Calculated properties

[hybrid DFT (HSE06)] Rb₂AgAuC₄ (Pmmm), (1+1) SL: CBM effective mass = 0.46 m_0
[DFT (r2SCAN)] Ca₂N₂Se (P1̄): CBM effective mass = 0.96 m_0
[DFT (r2SCAN)] CaSc₂SiN₄ (Cmcm): CBM effective mass = 0.49 m_0
[r2SCAN+rVV10] Cs₂HBr (R3m): CBM effective mass = 0.50 m_0
[DFT (r2SCAN)] Ba₂CrH₇ (C2/c): CBM effective mass = 8.50 m_0
[r2SCAN+U] CeMoO4Cl (P21/c): CBM effective mass = 4.10 m_0
[r2SCAN+U] ScUF₆ (Fm3̄m): CBM effective mass = 2.80 m_0
[DFT (r2SCAN)] K2InBiI6 (R3): CBM effective mass = 0.36 m_0